r2SCAN gives Ge1 O3 Zn1 in C2/c, No. 15 a total (electronic + ionic) dielectric constant of 10.6.
r2SCAN gives Hf1 Mo1 Ta2 in P4/mmm, No. 123 a C_abs/V of a small sphere in water (400–700 nm) of 12 μm²/μm³ and a C_abs/V of a small sphere in water (700–1350 nm) of 5.6 μm²/μm³.
r2SCAN predicts that Li5BiS4 in Immm has a formation energy from the elements of -1.19 eV atom⁻¹.
r2SCAN predicts that Bi1 C1 Sc1 Y2 in P4/mmm, No. 123 has a 11 component of the elastic stiffness tensor in Voigt notation of 165 GPa, a 12 component of the elastic stiffness tensor in Voigt notation of 30.8 GPa, a 13 component of the elastic stiffness tensor in Voigt notation of 47.8 GPa, a 33 component of the elastic stiffness tensor in Voigt notation of 183 GPa, a 44 component of the elastic stiffness tensor in Voigt notation of 55.3 GPa and a 66 component of the elastic stiffness tensor in Voigt notation of 42.7 GPa.
r2SCAN+rVV10 with HSE06 band edges gives interstitial oxygen in Zn(NH₃)CO₃ in Pna2₁, No. 33 (μi fixed by the host's decomposition phases) a formation energy at the VBM for charge state 0 of 3.77 eV, a formation energy at the VBM for charge state -1 of 6.86 eV and a formation energy at the VBM for charge state -2 of 9.95 eV.
r2SCAN gives Co1 Hf1 Si1 in P4/nmm, No. 129 a Fermi-level density of states g(EF) in the presence of SOC of 0.70 per eV per atom and a cohesive energy with SOC of 5.87 eV atom⁻¹.
r2SCAN gives a (101̄0) surface slab of O1 Zr3 (~8 Å thick, outermost O replaced by C) a calculated band gap Eg of 0.00 eV.
HSE06 gives C22H3 in P-1 (carriers: holes) a minimum vertical separation between the two highest valence bands near the VBM (HSE06) of 0.25 eV, a HSE06 in-plane m*h,max/m*h,min of 8.4 and a smaller eigenvalue of the HSE06 in-plane hole effective mass tensor of 0.07 m0.
r2SCAN gives Al3 Ge2 La3 Rh1 in P6̄2m, No. 189 a shear modulus μ of 45.2 GPa, a modulus of elasticity in tension of 114 GPa, a Poisson's ratio of 0.26, a ρ_calc of 6.10 g/cm^3, a bulk modulus of 77.8 GPa and an AU of 1.1.
HSE06 gives interstitial B in amorphous La2O3 (remark: this method failed its lab check; a learned potential made the glass) a standard deviation of the thermodynamic transition level ε(+3/+1) with respect to the VBM, over sites of 0.13 eV.
optB86b-vdW gives Pt1 Se6 Sn1 V1 in Cm, No. 8 a net spin moment of 0.14 Bohr magnetons per atom.
r2SCAN+rVV10 predicts that As4 Ba2 Cd2 U1 in C2/m, No. 12 has a net spin moment of 0.00 Bohr magnetons per atom.
PET-OMat-S (machine-learned potential) predicts that Ga3 In1 P3 Sb1 in P3m1, No. 156 (pressure: 1 GPa) has a V/N of 24.0 Å^3/atom.
r2SCAN gives the (110) surface of BaLa2PtO5 in P4/mbm (ending in La over half a plane of Ba2O2 and 2 O) (remark: The ionisation energy lies outside the usual range, so it may be wrong) a La surface-atom displacement along the outward normal, referenced to the slab center of -0.10 Å.
HSE06 predicts that Ru on W's site in 2H-WSe2 in P63/mmc has a trap level Et − Ev (0/1+) of 0.48 eV, a trap depth Ec − Et (0/1+) of 1.04 eV, a trap level Et − Ev (1−/0) of 1.38 eV and a trap depth Ec − Et (1−/0) of 0.14 eV.
r2SCAN gives Rh5 W3 in Cmmm, No. 65 a real part ε1 of the complex permittivity for 633 nm light of -6.1 and an optical dielectric constant (imaginary part, 633 nm) of 42.
strained cells' stresses (r2SCAN) predicts that Cu2CdCl4 in I-42m (temperature: 900, bands: hse06, carriers: electrons, doping: 19) has a longitudinal elastic constant supplied to AMSET of 31 GPa.
r2SCAN+rVV10 with HSE06 band edges predicts that monolayer PtTe₂ stacked on monolayer WSeS has a conduction band lineup (top layer measured from the bottom layer) of 0.0105 eV.
r2SCAN with HSE06 band edges gives Al on Ge's site in β-Ge3N4 in P63/m (in equilibrium with the phases into which the crystal would decompose) (remark: further charges may be stable) a formation energy at the VBM for charge state 0 of 1.46 eV and a formation energy at the VBM for charge state -1 of 2.41 eV.
r2SCAN predicts that H2 O4 P1 Rb1 in I4̄2d, No. 122 has a calculated band gap Eg of 6.21 eV.
r2SCAN with HSE06 band edges predicts that CuSe₂ on a 4H-SiC(0001̄) substrate (remark: this method failed its lab check) has an n-type Schottky barrier of 2.01 eV and a p-type Schottky barrier of 1.13 eV.
HSE06 gives Eu2 O6 Pr1 Ta1 in P2₁/c, No. 14 a V/N of 14.8 Å^3/atom.
r2SCAN predicts that Al2 Ba3 N4 in Pnma, No. 62 has a ρ_calc of 5.45 g/cm^3 and a crystal binding energy relative to isolated atoms of 4.72 eV atom⁻¹. Measurements on Al2 Ba3 N4 (orthorhombic, Pnna) find a density of 5.457 g/cm³ (single crystal, calculated from lattice parameters).
r2SCAN + SOC gives holes in F3 Mg3 N1 in Pm3̄m, No. 221 a maximum PF/τ at room temperature of 15 ×10¹⁰ W/(m K² s), a maximum PF/τ at 600 K of 40 ×10¹⁰ W/(m K² s) and a maximum PF/τ at 900 K of 58 ×10¹⁰ W/(m K² s).